We ran DFT-r2SCAN on hexagonal-diamond Ge (space group P6_3/mmc, hexagonal) and found that its average Bader charge of Ge is 0.00 e.
When Ba8PtAu2 (space group C2/m) is calculated with DFT-r2SCAN, the average Bader charge of Ba is 0.73 e, the average Bader charge of Pt is -2.06 e and the average Bader charge of Au is -1.89 e.
We ran DFT-r2SCAN on CaCuIn6 (space group P4/mmm) and found that its average Bader charge of Ca is 1.41 e, its average Bader charge of Cu is -0.42 e and its average Bader charge of In is -0.17 e.
We ran r2SCAN+U on LiNiPtO4 (lithium nickel platinum oxide) (space group Imma, orthorhombic) and found that its average Bader charge of Li is 0.91 e, its average Bader charge of Ni is 1.44 e, its average Bader charge of Pt is 1.63 e and its average Bader charge of O is -0.99 e.
When intermetallic CePt2In2 (space group P2_1/m, monoclinic) is calculated with DFT-r2SCAN, the average Bader charge of Ce is 1.56 e, the average Bader charge of Pt is -1.22 e and the average Bader charge of In is 0.44 e.
When HfFeIrSn (space group F-43m) is calculated with DFT-r2SCAN, the average Bader charge of Hf is 1.60 e, the average Bader charge of Fe is -0.17 e, the average Bader charge of Ir is -1.73 e and the average Bader charge of Sn is 0.30 e.
When ZrCoZn11 (space group C2/m) is calculated with DFT-r2SCAN, the average Bader charge of Zr is 1.49 e, the average Bader charge of Co is -0.34 e and the average Bader charge of Zn is -0.10 e.
When TbPtSn (space group P-62m) is calculated with DFT-r2SCAN, the average Bader charge of Tb is 1.63 e, the average Bader charge of Pt is -1.70 e and the average Bader charge of Sn is 0.07 e.
We ran DFT-r2SCAN on intermetallic La3Mg2Al (space group P-3m1, trigonal) and found that its average Bader charge of La is 0.81 e, its average Bader charge of Mg is -0.36 e and its average Bader charge of Al is -1.71 e.
We ran r2SCAN+rVV10 on GaCr3VTe8 (gallium chromium vanadium telluride) (space group R3m, rhombohedral) and found that its average Bader charge of Ga is 0.65 e, its average Bader charge of Cr is 0.99 e, its average Bader charge of V is 1.15 e and its average Bader charge of Te is -0.59 e.
We ran DFT-r2SCAN on intermetallic Mg2Pt3Al9 (space group Cmcm, orthorhombic) and found that its average Bader charge of Mg is 1.62 e, its average Bader charge of Pt is -4.81 e and its average Bader charge of Al is 1.24 e.
We ran DFT-r2SCAN on EuCuIn4 (space group Cmcm) and found that its average Bader charge of Eu is 1.24 e, its average Bader charge of Cu is -0.51 e and its average Bader charge of In is -0.18 e.
When Rb2PuF6 (rubidium plutonium fluoride) (space group P-3m1, trigonal) is calculated with r2SCAN+U, the average Bader charge of Rb is 0.92 e, the average Bader charge of Pu is 2.70 e and the average Bader charge of F is -0.76 e.
When SnSi7N10 (space group Pc) is calculated with DFT-r2SCAN, the average Bader charge of Sn is 1.29 e, the average Bader charge of Si is 3.20 e and the average Bader charge of N is -2.37 e.
When Ir2PdZn4 (space group I4/mmm) is calculated with DFT-r2SCAN, the average Bader charge of Ir is -0.83 e, the average Bader charge of Pd is -0.42 e and the average Bader charge of Zn is 0.52 e.
When MgNiF5 (magnesium nickel fluoride) (space group C2/c, monoclinic) is calculated with r2SCAN+U, the average Bader charge of Mg is 1.81 e, the average Bader charge of Ni is 1.79 e and the average Bader charge of F is -0.72 e.
We ran DFT-r2SCAN on Ti2Pd6Pt (space group C2/m) and found that its average Bader charge of Ti is 1.60 e, its average Bader charge of Pd is -0.40 e and its average Bader charge of Pt is -0.81 e.
When intermetallic CoNi2Pt (space group Cm, monoclinic) is calculated with DFT-r2SCAN, the average Bader charge of Co is 0.36 e, the average Bader charge of Ni is 0.13 e and the average Bader charge of Pt is -0.62 e.
When Ti3BBi (space group P6_3/mmc, hexagonal) is calculated with DFT-r2SCAN, the average Bader charge of Ti is 1.09 e, the average Bader charge of B is -1.87 e and the average Bader charge of Bi is -1.41 e.
When Cs2Dy2US6 (cesium dysprosium uranium sulfide) (space group C2/m, monoclinic) is calculated with r2SCAN+rVV10, the average Bader charge of Cs is 0.82 e, the average Bader charge of Dy is 1.96 e, the average Bader charge of U is 2.14 e and the average Bader charge of S is -1.28 e.
When Zr(BH4)4 (space group P-43m, cubic) is calculated with r2SCAN+rVV10, the average Bader charge of Zr is 2.29 e, the average Bader charge of B is 1.76 e and the average Bader charge of H is -0.58 e.
We ran DFT-r2SCAN on Ca2Ag3F8 (calcium silver fluoride) (space group C2/m, monoclinic) and found that its average Bader charge of Ag is 0.91 e, its average Bader charge of Ca is 1.70 e and its average Bader charge of F is -0.77 e.
When intermetallic SrPdZn (space group P-6m2, hexagonal) is calculated with DFT-r2SCAN, the average Bader charge of Sr is 1.38 e, the average Bader charge of Pd is -1.17 e and the average Bader charge of Zn is -0.21 e.
We ran r2SCAN+U on Magnéli phase V6O11 and found that its average Bader charge of V is 2.13 e and its average Bader charge of O is -1.16 e.